AlCdSbSe in R3m by r2SCAN and r2SCAN+rVV10 (remark: signs depend on the cell's orientation) -> ionic Pockels tensor component r51^ion -0.30 pm/V, ionic Pockels tensor component r22^ion 0.03 pm/V, ionic Pockels tensor component r13^ion -0.13 pm/V, ionic Pockels tensor component r33^ion -0.79 pm/V
Ir2La6O in P21/c by r²SCAN -> theoretical band gap 0.00 eV
rutile GeO2, nearest-neighbor As_Ge–Va_Ge pair by r²SCAN (remark: the host may rearrange around As_Ge–v_Ge(0); As_Ge–v_Ge can rearrange into a lower defect) -> metastable transition level ε(0/−) measured from the VBM 0.31 eV
D019 SnTi3 in P63/mmc by WC -> mean density of states in a window of roughly ±0.4 eV centred on E_F 1.260 states/eV per atom
TiO2 (112) [I41/amd] grown on Bi2TeO6 (010) [Cmce] by r2SCAN+rVV10 -> work of interfacial separation 1.42 J m⁻², shortest distance across the interface 1.97 Å, interface dipole potential 0.288 eV
L12-ordered Au3Cu, (110) in-plane biaxial strain of -2% by mBEEF -> total energy per atom referenced to zero strain 7.547 meV per atom, average in-plane stress (tensile positive) -2.656 GPa
(111)-oriented IrNiTi2 surface in Fm-3m, terminated by a half layer of Ni over Ti by r²SCAN -> vacuum work function 3.46 eV
Sc5Mg4Ti in P4/mmm by r²SCAN -> ε_2 at 0.5 eV excluding the intraband (Drude) term 62, ε_2 at 0.75 eV excluding the intraband (Drude) term 44, ε_2 at 1 eV excluding the intraband (Drude) term 36, ε_2 at 1.25 eV excluding the intraband (Drude) term 26, ε_2 at 1.5 eV excluding the intraband (Drude) term 19, ε_2 at 2 eV excluding the intraband (Drude) term 14
FeRhNbO6 in P42nm by PBEsol+U (remark: without LO-TO splitting) -> highest Γ-point phonon frequency 778 cm⁻¹
SiO2 (110) [I-42d] grown on CuInS2 (101) [I-42d] by r2SCAN+rVV10 -> shortest distance across the interface 2.01 Å
Rb3PtP2 in C2/c by r2SCAN+rVV10 -> phosphorus electric field gradient (V_zz) -6.77 ×10²¹ V/m², quadrupole asymmetry parameter for phosphorus 0.49
Mn3O6Pa in P1 by r²SCAN -> rigidity modulus 43 GPa, Young's modulus 116 GPa
Ba2CuO4Zn in P4/mmm by r2SCAN and HSE06 -> maximum polar-mode LO frequency ω_LO 814 cm⁻¹
As3NSn2Zn2 in C2, Va_Zn center, host decomposition products as atomic reservoirs by r2SCAN with HSE06 band edges (remark: further charges may be stable) -> formation energy at the VBM for charge state +2 2.54 eV, formation energy at the VBM for charge state +1 2.39 eV, formation energy at the VBM for charge state 0 2.27 eV, formation energy at the VBM for charge state -2 3.25 eV
MgMnRu4Ga2 in P4/mmm by r²SCAN -> bulk modulus 195 GPa
CaO6V2 in C2/m, 300 K by r²SCAN -> κ_L,a 2.1 W/(m K), lattice thermal conductivity κ_l in the b direction 6.8 W/(m K), lattice thermal conductivity along the c axis 3.6 W/(m K)
LaThCo4B4 in F222, (101) surface, no spin by r²SCAN -> vacuum work function 3.46 eV
In2SSeTe in Cc by DFT-LDA (remark: doubtful: it includes the strain energy of another functional's geometry) -> mixing energy relative to In2STe2 and In2SSe2 in the Imm2 structure 2.306 meV per atom
rock-salt PbTe in Fm-3m, Ti_Pb center, site fraction 1/16 by r2SCAN+rVV10 (remark: doubtful: the run may have ended in a false, metastable or unconverged electronic or spin state) -> substitutional energy 0.54 eV
Ni12Si7Ta2 in P-3 by vdW-DF-cx -> theoretical band gap 0.00 eV
SrPd5 in P6/mmm, (10-11) surface, ending in half a plane of Pd over Pd and SrPd2 by r²SCAN -> Pd surface-atom displacement along the outward normal, referenced to the slab center -0.07 Å
InSc3N4 in R3m by GGA-PBEsol -> conduction-band effective mass 0.31 mₑ
Ba3(SeO3)2I2 in C2/c by r²SCAN -> E_hull 0.0 meV per atom, E_coh 4.44 eV atom⁻¹, D_calc 4.81 g cm⁻³, energy of formation including the spin-orbit interaction -2.068 eV atom⁻¹
B12Ho in Fm-3m by r²SCAN -> real part ε_1 of the complex permittivity for 633 nm light 8.1, imaginary permittivity ε″ at 633 nm 5.2
CsNa2SbSe4 in I-42m, uniaxial [100] strain of +1.6% by GGA-PBEsol -> average volume per atom 33.1 Å³ per atom
Cd2Li2O3 in R-3m, temperature: 300 by Boltzmann equation in r2SCAN -> directionally averaged lattice contribution to the thermal conductivity at 300 K (DFT, r2SCAN) 5.3 W/(m K), smallest principal value of the lattice thermal conductivity tensor at 300 K from the Boltzmann transport equation with r²SCAN 4.27 W/(m K), max-to-min anisotropy ratio of the phonon thermal conductivity at 300 K from r²SCAN BTE calculations 1.36, mean relative phonon linewidth at 300 K (r2SCAN) 4.3 %, fractional contribution of intermode tunnelling to κ_ph at T = 300 K from the phonon Boltzmann equation in r2SCAN 8.12 %
TaRu3Ga2 in P4/mmm by r²SCAN -> maximum ρλ over the transport axes 16.8 ×10⁻¹⁶ Ω m²
RuRhCuGe in F-43m by r²SCAN (remark: metallic, and in good metals electrons carry most of the heat) -> Pugh's ratio B/G 2.46, longitudinal wave velocity 5.78 km s⁻¹, S-wave velocity V_S 2.97 km s⁻¹, Debye-averaged speed of sound 3.32 km s⁻¹, Debye characteristic temperature 420 K, minimum lattice thermal conductivity 1.2 W/(m K)
Li6AgAuO2 in P-6m2 by mTASK -> directional harmonic mean hole mass ⟨1/m_h*⟩⁻¹ 0.258 mₑ
PSi2Ti6 in P-62m, with the lattice vectors of Ti6Ga2P by MS-PBEl -> mean density of states in a window of roughly ±0.2 eV centred on E_F 0.436 states/eV per atom
C32H26CuN8O10 in P-1 by r2SCAN+rVV10 -> nearest-neighbour bond length d(N–H) 1.03 Å, nearest-neighbour bond length d(O–H) 1.07 Å, nearest-neighbour bond length d(C–H) 1.08 Å, nearest-neighbour bond length d(C–O) 1.23 Å, nearest-neighbour bond length d(C–N) 1.32 Å, C–C nearest-neighbor distance 1.37 Å
Al3La2Rh2 in C2/m by r²SCAN -> Fermi-level DOS projected onto La 5d orbitals (per eV per La atom) 0.80, Fermi-level DOS projected onto La 4f orbitals (per eV per La atom) 0.081, Fermi-level DOS projected onto Rh 4d orbitals (per eV per Rh atom) 0.38, Fermi-level DOS projected onto Al 3p orbitals (per eV per Al atom) 0.39